Computed values

We ran DFT-r2SCAN on MgSn2O3 in Pnma (300 K) and found that its a-axis phonon thermal conductivity κph is 2.8 W m-1 K-1, its lattice thermal conductivity κl in the b direction is 6.3 W m-1 K-1 and its LTC along the c-axis is 2.9 W m-1 K-1. We ran DFT-r2SCAN on wurtzite aluminium arsenide in P63mc (600 K) and found that its phonon thermal conductivity (κph) is 34 W m-1 K-1, its isotopically pure κph is 34 W m-1 K-1, its lattice thermal conductivity at a grain size of 100 nm is 15 W m-1 K-1, its lattice thermal diffusivity is 19 mm²/s, its CV is 1.75 MJ/(m³ K) and its heat-capacity-weighted anharmonic linewidth-to-frequency ratio in percent is 0.80. When calcium zirconium trioxide in R-3 (600 K) is calculated with DFT-r2SCAN, the phonon thermal conductivity (κph) is 5.0 W m-1 K-1, the isotopically pure κph is 5.1 W m-1 K-1, the lattice thermal conductivity at a grain size of 100 nm is 3.7 W m-1 K-1, the lattice thermal diffusivity is 1.8 mm²/s, the CV is 2.84 MJ/(m³ K) and the heat-capacity-weighted anharmonic linewidth-to-frequency ratio in percent is 4.1. We ran r2SCAN+rVV10 on Ba2Mn2Sb2O in P63/mmc (300 K) and found that its phonon thermal conductivity (κph) is 4.3 W m-1 K-1, its isotopically pure κph is 4.4 W m-1 K-1, its lattice thermal conductivity at a grain size of 100 nm is 2.9 W m-1 K-1, its lattice thermal diffusivity is 3.0 mm²/s, its CV is 1.44 MJ/(m³ K) and its heat-capacity-weighted anharmonic linewidth-to-frequency ratio in percent is 0.97. We ran DFT-r2SCAN on PdNb2O6 in C2/c (600 K) and found that its a-axis phonon thermal conductivity κph is 2.4 W m-1 K-1, its lattice thermal conductivity κl in the b direction is 2.5 W m-1 K-1 and its LTC along the c-axis is 4.6 W m-1 K-1. We ran r2SCAN+U on nickel tungsten oxide in C2/m (300 K) and found that its phonon thermal conductivity (κph) is 5.8 W m-1 K-1, its isotopically pure κph is 5.8 W m-1 K-1, its lattice thermal conductivity at a grain size of 100 nm is 3.4 W m-1 K-1, its lattice thermal diffusivity is 2.3 mm²/s, its CV is 2.48 MJ/(m³ K) and its heat-capacity-weighted anharmonic linewidth-to-frequency ratio in percent is 1.8. When Na3AuO2 in P42/mnm (300 K) is calculated with DFT-r2SCAN, the phonon thermal conductivity (κph) is 3.0 W m-1 K-1, the isotopically pure κph is 3.0 W m-1 K-1, the lattice thermal conductivity at a grain size of 100 nm is 2.2 W m-1 K-1, the lattice thermal diffusivity is 1.5 mm²/s, the CV is 2.04 MJ/(m³ K) and the heat-capacity-weighted anharmonic linewidth-to-frequency ratio in percent is 3.2. When Al3O3(PO4) in R3m (300 K) is calculated with DFT-r2SCAN, the phonon thermal conductivity (κph) is 13 W m-1 K-1, the isotopically pure κph is 13 W m-1 K-1, the lattice thermal conductivity at a grain size of 100 nm is 8.3 W m-1 K-1, the lattice thermal diffusivity is 5.1 mm²/s, the CV is 2.54 MJ/(m³ K) and the heat-capacity-weighted anharmonic linewidth-to-frequency ratio in percent is 1.3.